Rb3CoH6 [#225] (+2.4% (111) biaxial strain) was studied in r²SCAN, where its onset of strong absorption (10 per μm) equals 4.329 eV, its reflectance at 589 nm equals 10.01 %, its refractive index at 589 nm equals 1.925, its extinction coefficient at 589 nm equals 0.000, its refractive index at 193 nm equals 1.353 and its extinction coefficient at 193 nm equals 0.807.

ZrMo2O8 [#12] was studied in GW (G0W0 from r²SCAN), where its onset of strong absorption (10 per μm) equals 4.977 eV, its reflectance at 589 nm equals 12.22 %, its refractive index at 589 nm equals 2.075, its extinction coefficient at 589 nm equals 0.000, its refractive index at 193 nm equals 2.110 and its extinction coefficient at 193 nm equals 1.467.

K5H4F [#166] was studied in r²SCAN, where its onset of strong absorption (10 per μm) equals 4.171 eV, its reflectance at 589 nm equals 5.693 %, its refractive index at 589 nm equals 1.627, its extinction coefficient at 589 nm equals 0.000, its refractive index at 193 nm equals 1.064 and its extinction coefficient at 193 nm equals 0.975.

Al6NP4As [P3m1] (at 6 GPa) was studied in M06-SX, where its onset of strong absorption (10 per μm) equals 4.269 eV, its reflectance at 589 nm equals 22.95 %, its refractive index at 589 nm equals 2.839, its extinction coefficient at 589 nm equals 0.024, its refractive index at 193 nm equals 2.454 and its extinction coefficient at 193 nm equals 3.220.

Within LC-ωPBE, CaBPO5 [#154] is found to have an onset of strong absorption (10 per μm) of 14.66 eV, a reflectance at 589 nm of 3.777 %, a refractive index at 589 nm of 1.482, an extinction coefficient at 589 nm of 0.000, a refractive index at 193 nm of 1.520 and an extinction coefficient at 193 nm of 0.000.

Within M06-2X, hexagonal WSi2 is found to have an onset of strong absorption (10 per μm) of 3.494 eV, a reflectance at 589 nm of 37.84 %, a refractive index at 589 nm of 4.196, an extinction coefficient at 589 nm of 0.000, a refractive index at 193 nm of 4.095 and an extinction coefficient at 193 nm of 2.390. When WSi2 (C11b, I4/mmm) is measured, the refractive index is 1.073 (single crystal, at 193.7 nm, along c, reflectivity and ellipsometry).

Within r²SCAN, B4As3P [P-43m] is found to have an onset of strong absorption (10 per μm) of 3.578 eV, a reflectance at 589 nm of 27.80 %, a refractive index at 589 nm of 3.231, an extinction coefficient at 589 nm of 0.014, a refractive index at 193 nm of 2.802 and an extinction coefficient at 193 nm of 3.770.

Sr2OTe [P4/nmm] (at 4 GPa) was studied in MGGAC, where its onset of strong absorption (10 per μm) equals 3.790 eV, its reflectance at 589 nm equals 14.54 %, its refractive index at 589 nm equals 2.233, its extinction coefficient at 589 nm equals 0.000, its refractive index at 193 nm equals 2.428 and its extinction coefficient at 193 nm equals 1.157.

SrPbH2O2ClBr [P3m1] (1 + 1 superlattice) was studied in SCAN, where its onset of strong absorption (10 per μm) equals 4.407 eV, its reflectance at 589 nm equals 10.83 %, its refractive index at 589 nm equals 1.981, its extinction coefficient at 589 nm equals 0.000, its refractive index at 193 nm equals 2.012 and its extinction coefficient at 193 nm equals 0.983.

Within GGA-PBEsol, ordered Sr0.25Ca0.75ZrO3 [#6] is found to have an onset of strong absorption (10 per μm) of 4.362 eV, a reflectance at 589 nm of 15.04 %, a refractive index at 589 nm of 2.267, an extinction coefficient at 589 nm of 0.000, a refractive index at 193 nm of 2.172 and an extinction coefficient at 193 nm of 1.540.

Within LAK, HgSnSeTe [P63mc] is found to have an onset of strong absorption (10 per μm) of 1.645 eV, a reflectance at 589 nm of 34.92 %, a refractive index at 589 nm of 3.592, an extinction coefficient at 589 nm of 0.995, a refractive index at 193 nm of 1.339 and an extinction coefficient at 193 nm of 2.045.

Within GW (G0W0 from r²SCAN), Sr3MoO6 [C2/m] (at 5 GPa) is found to have an onset of strong absorption (10 per μm) of 4.520 eV, a reflectance at 589 nm of 12.83 %, a refractive index at 589 nm of 2.116, an extinction coefficient at 589 nm of 0.000, a refractive index at 193 nm of 1.457 and an extinction coefficient at 193 nm of 0.841.

Within rev-vdW-DF2, SeO2 [Pmc21] (-0.75% biaxial strain in the (100) plane) (remark: doubtful: it relaxed to a cell whose proportions differ from the given one's by over 8%) is found to have an onset of strong absorption (10 per μm) of 3.801 eV, a reflectance at 589 nm of 16.82 %, a refractive index at 589 nm of 2.391, an extinction coefficient at 589 nm of 0.000, a refractive index at 193 nm of 1.800 and an extinction coefficient at 193 nm of 1.590. Experimentally, unstrained SeO2 (P42/mbc) has a refractive index of 1.76 (at 589 nm).

ordered ZrAuAl0.25Ga0.75 [#215] (+1% [001] uniaxial strain) was studied in HSE, where its onset of strong absorption (10 per μm) equals 1.291 eV, its reflectance at 589 nm equals 46.39 %, its refractive index at 589 nm equals 4.907, its extinction coefficient at 589 nm equals 1.312, its refractive index at 193 nm equals 1.520 and its extinction coefficient at 193 nm equals 2.032.

Within LDA, CuAlS2 [#43] is found to have an onset of strong absorption (10 per μm) of 2.954 eV, a reflectance at 589 nm of 25.23 %, a refractive index at 589 nm of 3.014, an extinction coefficient at 589 nm of 0.115, a refractive index at 193 nm of 2.918 and an extinction coefficient at 193 nm of 2.026. As measured, CuAlS2 (chalcopyrite, I-42d) has a refractive index of 2.4.

Within mBJ, CsICl6 [#148] is found to have an onset of strong absorption (10 per μm) of 2.956 eV, a reflectance at 589 nm of 14.34 %, a refractive index at 589 nm of 2.219, an extinction coefficient at 589 nm of 0.000, a refractive index at 193 nm of 0.315 and an extinction coefficient at 193 nm of 0.000.